crystal; space group; functional; remark; result
monoclinic Ca5S4Se; C2/m; HSE; -; "unit cell volume 475.4 Å³; number of formula units Z 2"
triclinic C18H4F4N4Te4; P-1; DFT-LDA; doubtful: it relaxed to a cell whose proportions differ from the given one's by over 8%; "unit cell volume 437.8 Å³; number of atoms in the cell 34"
rhombohedral GaIn4As3Sb2; R3m; GGA-PBEsol; -; unit cell volume (hexagonal axes, 30 atoms) 885.5 Å³
hexagonal AsNbSe2Te2; P-6m2; PBE+D3(BJ); -; "unit cell volume 141.1 Å³; number of formula units Z 1"
tetragonal HgZn3Te4; P-4m2; r²SCAN; -; "unit cell volume 241.4 Å³; number of formula units Z 1; volume per atom 30.17 Å³"
tetragonal Ti2VW3; P4/mmm; MACE-MPA-0 (machine-learned potential); -; "unit cell volume 93.14 Å³; number of atoms in the cell 6"
Co2TiSi; Fm-3m; PBE0; -; unit cell volume (Z = 4) 188.0 Å³
W2MoTe6; P-6m2; r2SCAN+rVV10; -; unit cell volume (9 atoms) 239.0 Å³
orthorhombic Ca3ZrTiRuO9; Amm2; MACE-MPA-0 (machine-learned potential); -; "unit cell volume 382.8 Å³; number of formula units Z 2; volume per atom 12.76 Å³"
tetragonal La2Y3SbO8I2; I4mm; HSE; -; "unit cell volume 601.2 Å³; number of formula units Z 2"
cubic Rb2AgRuF6; Fm-3m; r²SCAN; -; unit cell volume (Z = 4) 665.1 Å³
monoclinic AgZnInTe3; Cm; r²SCAN; -; unit cell volume (12 atoms) 386.0 Å³
zinc blende SnGe; -; r²SCAN; -; "unit cell volume 230.2 Å³; number of formula units Z 4; volume per atom 28.78 Å³"
monoclinic KLuAgTe3; P21/m; r2SCAN+rVV10; -; "unit cell volume 386.8 Å³; number of formula units Z 2"
monoclinic SrCaRu2O6; C2/m; r²SCAN; -; "unit cell volume 461.7 Å³; number of atoms in the cell 40; volume per atom 11.54 Å³"
trigonal PtIn2GeS5; P32; r2SCAN+rVV10; -; "unit cell volume (54 atoms) 1134 Å³; volume per atom 21.00 Å³"
rhombohedral SnSiC3; R-3m; rVV10; -; unit cell volume (hexagonal axes, Z = 6) 372.8 Å³
cubic sodium magnesium fluoride; -; r2SCAN+rVV10; -; unit cell volume (Z = 1) 58.10 Å³
rutile-type tungsten dioxide; -; PET-OMAD-S (machine-learned potential); -; "unit cell volume 65.87 Å³; number of atoms in the cell 6"
trigonal In2NP; P3m1; PET-OMat-S (machine-learned potential); -; unit cell volume (Z = 1) 84.12 Å³
trigonal YScAu2Pb2; P3m1; GGA-PBEsol; -; "unit cell volume (Z = 1) 138.5 Å³; volume per atom 23.08 Å³"
rhombohedral Ga3AlBAs5; R3m; N12; -; unit cell volume (hexagonal axes, 30 atoms) 619.9 Å³
monoclinic BaZnSb2; P21/m; GGA-PBEsol; -; unit cell volume (8 atoms) 232.3 Å³
cubic NaLi2Sb; Fm-3m; GGA-PBEsol; -; "unit cell volume 312.9 Å³; number of atoms in the cell 16; volume per atom 19.56 Å³"
trigonal Ga4TeSe2S; P3m1; MACE-MPA-0+D3(BJ) (machine-learned potential); -; "unit cell volume 202.6 Å³; number of formula units Z 1"
orthorhombic La3Pd4Zn4; Immm; r2SCAN+rVV10; -; unit cell volume (Z = 2) 443.1 Å³
rhombohedral Y3Sc3Zn2N2; R-3m; HSE; -; unit cell volume (hexagonal axes, 60 atoms) 1159 Å³
tetragonal Ti5In4Ge; P4/mmm; GGA-PBEsol; -; "unit cell volume 178.0 Å³; number of atoms in the cell 10; volume per atom 17.80 Å³"
GaSb; Pa-3; r²SCAN; -; "unit cell volume 424.1 Å³; number of atoms in the cell 16; volume per atom 26.51 Å³"
Sr2Ag3Se4; P-3m1; r²SCAN; -; "unit cell volume (18 atoms) 481.1 Å³; volume per atom 26.73 Å³"
rhombohedral ordered In0.2Ga0.8P; R3m; GGA-PBEsol; -; unit cell volume (hexagonal axes, 30 atoms) 633.9 Å³
hexagonal TmIr3B2; P6/mmm; GGA-PBE; -; unit cell volume (Z = 1) 80.46 Å³